{"compound": "TaVSi4", "space_group": "Amm2", "method": "DFT (PBEsol)", "unit cell volume [Å³]": 166.2, "number of atoms in the cell": 12}
{"compound": "KTcO(PO4)", "space_group": "C2/c", "method": "HSE06 hybrid DFT", "unit cell volume (Z = 4) [Å³]": 399.7, "volume per atom [Å³]": 12.49}
{"compound": "SnSrN2", "space_group": "I-42d", "method": "HSE06 hybrid DFT", "unit cell volume (Z = 4) [Å³]": 271.2}
{"compound": "Ga2Pt2Mg3Sr", "space_group": "P3m1", "method": "r2SCAN meta-GGA", "unit cell volume (Z = 1) [Å³]": 170.1, "volume per atom [Å³]": 21.26}
{"compound": "Cu3Li2NaO6", "space_group": "C2/m", "method": "HSE06 hybrid DFT", "unit cell volume (24 atoms) [Å³]": 243.1}
{"compound": "Zn5CN2", "space_group": "I-4m2", "method": "r2SCAN+rVV10", "unit cell volume (16 atoms) [Å³]": 189.6}
{"compound": "TiVO4", "space_group": "Pmc21", "method": "r2SCAN meta-GGA", "unit cell volume [Å³]": 191.6, "number of formula units Z": 2}
{"compound": "TcHfSi2", "space_group": "Pbam", "method": "r2SCAN meta-GGA", "unit cell volume (48 atoms) [Å³]": 734.9}
{"compound": "triclinic copper tungstate", "method": "HSEsol", "unit cell volume [Å³]": 130.8, "number of formula units Z": 2}
{"compound": "In2CuAuTe4", "space_group": "I-42m", "method": "r2SCAN+D3(BJ)-ATM", "unit cell volume [Å³]": 501.5, "number of atoms in the cell": 16}
{"compound": "wurtzite cadmium sulfide", "method": "DFT (PBE)", "unit cell volume (Z = 2) [Å³]": 104.7, "volume per atom [Å³]": 26.18}
{"compound": "SnCdK2S4", "space_group": "C2", "method": "HSE06 hybrid DFT", "unit cell volume [Å³]": 469.3, "number of formula units Z": 2}